First-principles data

We ran r2SCAN+rVV10 on Kurrol's salt (NaPO3) (P21/c, No. 14) and found that its total magnetic moment per formula unit is 0.00 μB.

When Y3FeCrN5 (Imm2) is calculated with r2SCAN meta-GGA, the net moment per formula unit is 0.00 μB.

We ran DFT-LDA on orthorhombic AuCo2Mn (Pmm2, No. 25) (remark: another spin order may be lower) and found that its net magnetic moment is 6.88 μB/formula unit.

When tenorite (CuO) is calculated with HSEsol (remark: in its own antiferromagnetic order), the magnetic moment is 0.00 μB/formula unit.